We ran DFT (r2SCAN) on monoclinic Cu2HgSiSeS3 in #8 and found that its single-crystal elastic constant C46 is -0.5 GPa.
When tetragonal TiNbPdCu in #99 is calculated with DFT (r2SCAN), the single-crystal elastic constant C11 is 212 GPa, the single-crystal elastic constant C12 is 163 GPa, the single-crystal elastic constant C13 is 149 GPa, the single-crystal elastic constant C33 is 226 GPa, the single-crystal elastic constant C44 is 95.9 GPa and the single-crystal elastic constant C66 is 82.8 GPa.
When rhombohedral Cs2LiV3F12 in #148 is calculated with r²SCAN+U, the single-crystal elastic constant C11 is 99.6 GPa, the single-crystal elastic constant C12 is 34.9 GPa, the single-crystal elastic constant C13 is 20.2 GPa, the single-crystal elastic constant C33 is 73.0 GPa, the single-crystal elastic constant C44 is 18.1 GPa and the single-crystal elastic constant C14 is -4.0 GPa.
We ran r²SCAN+rVV10 on tetragonal ErAgTe2 in #113 and found that its single-crystal elastic constant C11 is 73.2 GPa, its single-crystal elastic constant C12 is 35.8 GPa, its single-crystal elastic constant C13 is 40.6 GPa, its single-crystal elastic constant C33 is 68.2 GPa, its single-crystal elastic constant C44 is 29.1 GPa and its single-crystal elastic constant C66 is 40.5 GPa.
When Ag6InGa8 in R-3 is calculated with DFT (r2SCAN), the single-crystal elastic constant C11 is 90.3 GPa, the single-crystal elastic constant C12 is 74.9 GPa, the single-crystal elastic constant C13 is 58.8 GPa, the single-crystal elastic constant C33 is 87.7 GPa, the single-crystal elastic constant C44 is 20.7 GPa and the single-crystal elastic constant C14 is 4.5 GPa.
When Y4Sb3S in Cmmm is calculated with r²SCAN+rVV10, the single-crystal elastic constant C44 is 32.7 GPa, the single-crystal elastic constant C55 is 73.9 GPa and the single-crystal elastic constant C66 is 31.6 GPa.
When ScHfZr2O in P4/mmm is calculated with DFT (r2SCAN), the single-crystal elastic constant C11 is 190 GPa, the single-crystal elastic constant C12 is 89.9 GPa, the single-crystal elastic constant C13 is 87.8 GPa, the single-crystal elastic constant C33 is 184 GPa, the single-crystal elastic constant C44 is 81.4 GPa and the single-crystal elastic constant C66 is 90.9 GPa.
When monoclinic Zr2RhIr in #6 is calculated with DFT (r2SCAN), the single-crystal elastic constant C11 is 229 GPa, the single-crystal elastic constant C12 is 139 GPa, the single-crystal elastic constant C13 is 113 GPa, the single-crystal elastic constant C22 is 280 GPa, the single-crystal elastic constant C23 is 178 GPa and the single-crystal elastic constant C33 is 285 GPa.